DFT results

Q: What does r²SCAN give for Ga<sub>2</sub>AgMg<sub>3</sub> (P4/mmm)?
A: The field gradient Vzz (Ga) is -0.74 ×10²¹ V/m², the field gradient's asymmetry (Ga) is 0.00, the quadrupole coupling size (Ga) is 3.06 MHz and the highest NQR line (Ga) is 1.53 MHz.

Q: What does G0W0@HSE06 give for Ti<sub>2</sub>AlO<sub>5</sub> (Cmcm)?
A: The least direct gap within one spin by G0W0 from HSE06 is 1.01 eV, the splitting of the conduction edge between the spins by G0W0 from HSE06 is 0.28 eV and the splitting of the valence edge between the spins by G0W0 from HSE06 is 4.19 eV.

Task: estimate the r²SCAN result for the WAs<sub>2</sub>(10-1) surface (C2/m) (As-terminated, with As and W beneath).
Answer: work function 5.1 eV

Task: estimate the r2SCAN with HSE06's shift result for amorphous Te<sub>0.47</sub>Sb<sub>0.36</sub>Ge<sub>0.17</sub> (remark: a learned potential made the glass).
Answer: refractive index at 1550 nm 5.461

Task: estimate the r²SCAN result for KCdClBr2 (P21/m).
Answer: density 3.730 g/cm³, mean distance to the nearest neighbour 2.733 Å, lattice constant a 8.609 Å, lattice constant b 4.221 Å, lattice constant c 8.631 Å and β of the conventional cell 100.1 °

Task: estimate the r2SCAN+rVV10 result for TaO<sub>2</sub>(100) deposited on cubic ZnS(111)A, coincidence cell 2 (remark: this method failed a lab check: work of separation).
Answer: work of separation 1.52 J/m²

Q: What does HSE give for MnCrSbF6 (C2/c)?
A: The computed band gap is 2.4 eV.

Q: What does HSE give for a H interstitial defect (H<sub>i</sub>) in β-YF<sub>3</sub>?
A: The transition level above valence band (+1/-1) is 6.60 eV and the transition level below conduction band (+1/-1) is 3.64 eV.

Q: What does r²SCAN give for Y10RhAl3 (P63/mmc)?
A: The electrons outside the atoms per formula unit is 0.86.

Q: What does r²SCAN give for PdYAsO (P4/nmm)?
A: The resistivity times mean free path along worst axis is 660 ×10⁻¹⁶ Ω m².

Q: What does r²SCAN give for NiSeTe (P2<sub>1</sub>3)?
A: The formation energy is -0.2 eV/atom.

Task: estimate the r2SCAN+rVV10 result for C₂₅H₂₄AgN₈O₃P (#1).
Answer: electron mass (at 6° from [1−10]) 6.8 m_e and electron mass (at 9° from [110]) 18 m_e

Task: estimate the r²SCAN result for Zr<sub>2</sub>HfMgN (P4/mmm).
Answer: states at the Fermi level per eV per atom of its element (Hf 5d) 0.71, states at the Fermi level per eV per atom of its element (Zr 4d) 0.80 and states at the Fermi level per eV per atom of its element (N 2p) 0.086

Q: What does r²SCAN give for Ir<sub>2</sub>SrGe<sub>2</sub> (I4/mmm)?
A: The rms displacement along one axis at 0 K (Sr) is 0.040 Å, the rms displacement along one axis at 0 K (Ir) is 0.029 Å and the rms displacement along one axis at 0 K (Ge) is 0.037 Å.

Q: What does r2SCAN+rVV10 give for Cs<sub>2</sub>P<sub>3</sub>(111) deposited on GeS(100)?
A: The work of separation is 0.38 J/m², the shortest distance across is 2.54 Å and the interface dipole is -1.62 eV.

Q: What does r2SCAN+rVV10 give for C<sub>3</sub>H<sub>7</sub>MgNO<sub>7</sub> (P2<sub>1</sub>2<sub>1</sub>2<sub>1</sub>)?
A: The electron mass (along c) is 5.1 m_e, the electron mass (along a) is 6.0 m_e and the electron mass (along b) is 6.4 m_e.

Q: What does r²SCAN give for Hf<sub>2</sub>O (Pnnm)?
A: The absorption of a small sphere in water (400 to 700 nm) is 15 μm²/μm³ and the absorption of a small sphere in water (700 to 1350 nm) is 5.9 μm²/μm³.

Task: estimate the r2SCAN+rVV10 with HSE06 band edges result for O on N's site in C6H5Cu2N5 (P21/c) (site 4e at 0.29 0.06 0.78) (remark: further charges may be stable).
Answer: transition level above valence band (+1/0) 2.00 eV and transition level below conduction band (+1/0) 1.00 eV

Task: estimate the HSE06+SOC result for electrons in Ca2BiGaO6 (P21/c).
Answer: Seebeck coefficient at 900 K (doping 1e+18 per cm³) -556 μV/K, Seebeck coefficient at 900 K (doping 1e+19 per cm³) -360 μV/K and Seebeck coefficient at 900 K (doping 1e+20 per cm³) -175 μV/K

Q: What does r²SCAN give for ZrHf<sub>3</sub>As<sub>2</sub>P<sub>2</sub> (P3m1)?
A: The colour CIELAB (L*) is 74, the colour CIELAB (a*) is -1, the colour CIELAB (b*) is 3 and the colour CIELAB (C*) is 3.

Q: What does r2SCAN+U give for FeCoNiF<sub>6</sub> (P4<sub>2</sub>nm)?
A: The mean on site force constant (Ni) is 230 N/m, the mean on site force constant (Co) is 210 N/m, the mean on site force constant (Fe) is 196 N/m and the mean on site force constant (F) is 118 N/m.

Task: estimate the HSE06+D3 result for KO2 (Cmce) (remark: the magnetic order is undecided).
Answer: net magnetic moment 0.0 μB/atom

Q: What does r2SCAN+rVV10 give for CdTe(100) deposited on InSb(100), coincidence cell 2?
A: The shortest distance across is 2.76 Å.

Task: estimate the PET-OMat-S (machine-learned potential) result for GaMnInF<sub>6</sub> (P312).
Answer: lowest optical phonon at the zone centre (negative if imaginary) 54.27 cm⁻¹